When SnO2(101)/TlAgTe(101) is calculated with r2SCAN+rVV10 with HSE06 band edges, the valence band offset ΔE_v (positive if lower in TlAgTe) is -2.85 eV and the conduction band offset ΔE_c (positive if lower in TlAgTe) is -0.88 eV. When CuCl(110)/Si(110) is calculated with r2SCAN+rVV10 with HSE06 band edges (remark: this method missed its lab check), the valence band offset ΔE_v (positive if lower in Si) is -0.53 eV and the conduction band offset ΔE_c (positive if lower in Si) is 0.71 eV. We ran r2SCAN+rVV10 with HSE06 band edges on Fm-3m KI(110) on Fd-3m Ge(110) and found that its valence band offset ΔE_v (positive if lower in Ge) is -2.71 eV and its conduction band offset ΔE_c (positive if lower in Ge) is 1.33 eV. When monoclinic ZrO2(110)/HfSiO4(110) is calculated with r2SCAN+rVV10 with HSE06 band edges, the valence band offset ΔE_v (positive if lower in HfSiO4) is 0.92 eV and the conduction band offset ΔE_c (positive if lower in HfSiO4) is -1.17 eV. When ScTaO4(110)/InGaAs2(100) [zincblende (110)] is calculated with r2SCAN+rVV10 with HSE06 band edges, the valence band offset ΔE_v (positive if lower in InGaAs2) is -3.43 eV and the conduction band offset ΔE_c (positive if lower in InGaAs2) is 1.80 eV. We ran r2SCAN+rVV10 with HSE06 band edges on Se(10-10)/LiZnN(110) and found that its valence band offset ΔE_v (positive if lower in LiZnN) is -0.67 eV and its conduction band offset ΔE_c (positive if lower in LiZnN) is -1.00 eV. When trigonal SiO2(10-10)/LaGaO3(110) is calculated with r2SCAN+rVV10 with HSE06 band edges, the valence band offset ΔE_v (positive if lower in LaGaO3) is -1.64 eV and the conduction band offset ΔE_c (positive if lower in LaGaO3) is 0.717 eV. We ran r2SCAN+rVV10 with HSE06 band edges on GaSb(110)/cubic GaN(110) and found that its valence band offset ΔE_v (positive if lower in GaN) is 2.15 eV and its conduction band offset ΔE_c (positive if lower in GaN) is -0.237 eV. When LiAlSi(100)/SrO(100) is calculated with r2SCAN+rVV10 with HSE06 band edges, the valence band offset ΔE_v (positive if lower in SrO) is 3.76 eV and the conduction band offset ΔE_c (positive if lower in SrO) is -0.55 eV. We ran r2SCAN+rVV10 with HSE06 band edges on RhF3(01-12)/ZnO(10-10) and found that its valence band offset ΔE_v (positive if lower in ZnO) is -0.413 eV and its conduction band offset ΔE_c (positive if lower in ZnO) is 0.268 eV. We ran r2SCAN+rVV10 with HSE06 band edges on c-BN(110)/SiO2(001) [I-42d], coincidence cell 3 and found that its valence band offset ΔE_v (positive if lower in SiO2) is 2.33 eV and its conduction band offset ΔE_c (positive if lower in SiO2) is 0.298 eV. When SnS2(0001)/LaCuO2(01-12) is calculated with r2SCAN+rVV10 with HSE06 band edges, the valence band offset ΔE_v (positive if lower in LaCuO2) is -0.73 eV and the conduction band offset ΔE_c (positive if lower in LaCuO2) is -2.27 eV. When TiO2(101) [I4_1/amd]/InGaAs2(100) [zincblende (110)] is calculated with r2SCAN+rVV10 with HSE06 band edges, the valence band offset ΔE_v (positive if lower in InGaAs2) is -3.25 eV and the conduction band offset ΔE_c (positive if lower in InGaAs2) is -0.22 eV. We ran r2SCAN+rVV10 with HSE06 band edges on SnNb2O6(100)/InGaO3(0001) and found that its valence band offset ΔE_v (positive if lower in InGaO3) is 2.06 eV and its conduction band offset ΔE_c (positive if lower in InGaO3) is 1.24 eV. When Sb2TeSe2(0001)/hexagonal CdSe(10-10) is calculated with r2SCAN+rVV10 with HSE06 band edges, the valence band offset ΔE_v (positive if lower in CdSe) is 0.714 eV. When LuTaO4(010)/WSe2(0001) is calculated with r2SCAN+rVV10 with HSE06 band edges, the valence band offset ΔE_v (positive if lower in WSe2) is -3.89 eV and the conduction band offset ΔE_c (positive if lower in WSe2) is 0.406 eV. When Mg2Sn(111)/CuGaS2(101), coincidence cell 2 is calculated with r2SCAN+rVV10 with HSE06 band edges, the valence band offset ΔE_v (positive if lower in CuGaS2) is 1.40 eV and the conduction band offset ΔE_c (positive if lower in CuGaS2) is -0.747 eV. We ran r2SCAN+rVV10 with HSE06 band edges on SrMg2As2(0001)/Bi2S3(100) and found that its valence band offset ΔE_v (positive if lower in Bi2S3) is 1.35 eV. When CdZnTe2(001) [zincblende (100)]/CuAlTe2(001), coincidence cell 2 is calculated with r2SCAN+rVV10 (remark: not checked against measurements), the valence band offset ΔE_v (positive if lower in CuAlTe2) is -0.48 eV and the conduction band offset ΔE_c (positive if lower in CuAlTe2) is -0.93 eV. We ran r2SCAN+rVV10 with HSE06 band edges on R-3m CaCN2(11-20) on F-43m InP(110) and found that its valence band offset ΔE_v (positive if lower in InP) is -1.15 eV and its conduction band offset ΔE_c (positive if lower in InP) is 2.32 eV. We ran r2SCAN+rVV10 with dielectric-dependent hybrid r2SCAN band edges on Ga2AsP(112) [zincblende (110)]/InGaP2(112) [zincblende (110)], coincidence cell 2 (remark: not checked against measurements) and found that its valence band offset ΔE_v (positive if lower in InGaP2) is 0.19 eV and its conduction band offset ΔE_c (positive if lower in InGaP2) is 0.13 eV. When SiGe(110)/InSb(110) is calculated with r2SCAN+rVV10 with HSE06 band edges, the valence band offset ΔE_v (positive if lower in InSb) is 0.43 eV and the conduction band offset ΔE_c (positive if lower in InSb) is 1.35 eV. When TmN(100)/RuGe(100) is calculated with r2SCAN+rVV10 with HSE06 band edges (remark: 4f levels left out), the valence band offset ΔE_v (positive if lower in RuGe) is -0.743 eV and the conduction band offset ΔE_c (positive if lower in RuGe) is -0.358 eV. We ran r2SCAN+rVV10 with HSE06 band edges on BiI3(0001)/Ta3N5(001) and found that its valence band offset ΔE_v (positive if lower in Ta3N5) is -1.86 eV and its conduction band offset ΔE_c (positive if lower in Ta3N5) is -2.09 eV. When P-4m2 CdZnTe2(100) [zincblende (110)] on C2/c LuNbO4(110) is calculated with r2SCAN+rVV10 with HSE06 band edges, the valence band offset ΔE_v (positive if lower in LuNbO4) is 2.25 eV and the conduction band offset ΔE_c (positive if lower in LuNbO4) is -1.43 eV. When Ga2AsP(112) [zincblende (110)]/CuGaSe2(110), coincidence cell 2 is calculated with r2SCAN+rVV10 with dielectric-dependent hybrid r2SCAN band edges (remark: not checked against measurements), the valence band offset ΔE_v (positive if lower in CuGaSe2) is 0.00 eV and the conduction band offset ΔE_c (positive if lower in CuGaSe2) is 0.52 eV. When NiTiO3(0001)/InAs(111)A is calculated with r2SCAN+rVV10 with HSE06 band edges, the valence band offset ΔE_v (positive if lower in InAs) is -2.59 eV and the conduction band offset ΔE_c (positive if lower in InAs) is 1.29 eV. We ran r2SCAN+rVV10 with HSE06 band edges on La2TiO5(001)/AlSb(110) and found that its valence band offset ΔE_v (positive if lower in AlSb) is -2.54 eV and its conduction band offset ΔE_c (positive if lower in AlSb) is 1.00 eV. We ran r2SCAN+rVV10 on cubic CdS(100)/CdGeAs2(100), coincidence cell 3 (remark: not checked against measurements) and found that its valence band offset ΔE_v (positive if lower in CdGeAs2) is -1.60 eV and its conduction band offset ΔE_c (positive if lower in CdGeAs2) is -0.20 eV. We ran r2SCAN+rVV10 with HSE06 band edges on ZnTe(110)/Bi2Sn2O7(110) and found that its valence band offset ΔE_v (positive if lower in Bi2Sn2O7) is 2.88 eV. When F-43m CdTe(110) on P63/mmc Na3Sb(0001) is calculated with r2SCAN+rVV10 with HSE06 band edges, the valence band offset ΔE_v (positive if lower in Na3Sb) is -0.79 eV and the conduction band offset ΔE_c (positive if lower in Na3Sb) is -0.38 eV. When C2/m As2Te3(001) on R-3m La2GeI2(0001) is calculated with r2SCAN+rVV10 with HSE06 band edges, the valence band offset ΔE_v (positive if lower in La2GeI2) is 0.27 eV and the conduction band offset ΔE_c (positive if lower in La2GeI2) is 0.30 eV.